1. tetragonal CuNiPuO6 [P4_2nm]: r2SCAN+U magnetization M 0.11 μB per atom
2. tetrataenite (NiFe), shear strain of +1.2% between the [001] and [100] directions: HISS (remark: doubtful: it relaxed to a cell whose proportions differ from the given one's by over 8%) magnetization M 2.05 μB per atom; vs experiment: unstrained Fe0.5Ni0.5 (alloy, Fm-3m): saturation moment per atom = 1.56 μB (single crystal, 300 K, disordered, volume magnetization)
3. orthorhombic manganese monosulfide [Cmc2_1]: r2SCANh magnetization M 0.00 μB per atom
4. tetragonal FeMoCoPt [P4/nmm], (1,1) superlattice: BEEF-vdW magnetization M 1.00 μB per atom
5. trigonal YFeTeO6 [P-31c]: r2SCAN+U magnetization M 0.00 μB per atom
6. AgMnSnS4 [Imma]: r2SCAN magnetization M 0.00 μB per atom
7. β-silver(I) molybdate: r2SCAN magnetization M 0.00 μB per atom
8. cubic Co4AlSe8 [F-43m]: r2SCAN magnetization M 0.00 μB per atom
9. cubic V6RhSn [Pm-3]: r2SCAN magnetization M 0.00 μB per atom
10. tetragonal zinc carbodiimide [P4_2/mmc]: HSE06 magnetization M 0.00 μB per atom
11. K2CoF6 [Fm-3m]: HSE06 (remark: doubtful: the run may have ended in a false, metastable or unconverged electronic or spin state) magnetization M 0.11 μB per atom
12. monoclinic Sb4Se5S [P2_1]: r2SCAN+rVV10 magnetization M 0.00 μB per atom
13. rhombohedral Pb4Zr9N6 [R-3m]: r2SCAN magnetization M 0.00 μB per atom
14. Ti5B2Te [I4/mcm]: r2SCAN magnetization M 0.08 μB per atom
15. monoclinic Fe3CoNi6 [P2_1/m]: WC magnetization M 1.38 μB per atom
16. tetragonal calcium hydride bromide [P4/nmm]: r2SCAN+rVV10 magnetization M 0.00 μB per atom
17. α-ditantalum carbide: r2SCAN magnetization M 0.00 μB per atom
18. monoclinic CeY3S6 [P2_1/m]: r2SCAN magnetization M 0.00 μB per atom
19. NaAg2ZnF6 [P21/c]: r2SCAN magnetization M 0.10 μB per atom
20. tetragonal Hf2ZrMn [P4/mmm]: r2SCAN magnetization M 0.00 μB per atom
21. monoclinic MgCe2FeO6 [C2/m], P = 6 GPa: PBEsol (remark: doubtful) magnetization M 0.00 μB per atom
22. triclinic FrAg3F6 [P1]: r2SCAN magnetization M 0.00 μB per atom
23. HfMnNiZn2Ge4 [Cm]: r2SCAN (remark: the magnetic order is undecided) magnetization M 0.36 μB per atom
24. monoclinic GeB2O5 [C2]: r2SCAN magnetization M 0.00 μB per atom
25. tetragonal Ba2FeInO6 [P4/mmm]: r2SCAN+U magnetization M 0.38 μB per atom
26. orthorhombic Pb15CdZr16O48 [Imm2]: HSE06 magnetization M 0.00 μB per atom
27. tetragonal Sc5InGa4 [P4/mmm]: r2SCAN magnetization M 0.00 μB per atom
28. La2CeNpN4 [P2/m]: r2SCAN magnetization M 0.00 μB per atom
29. hexagonal CsPbTeF [P-6m2]: r2SCAN magnetization M 0.00 μB per atom
30. tetragonal Mn3Fe3PtCo [P4mm]: WC magnetization M 2.42 μB per atom
31. NiP3O9 [Pccn]: r2SCAN+U magnetization M 0.00 μB per atom
32. monoclinic NaLaFeTcO6 [P2_1/m]: r2SCAN+U magnetization M 0.04 μB per atom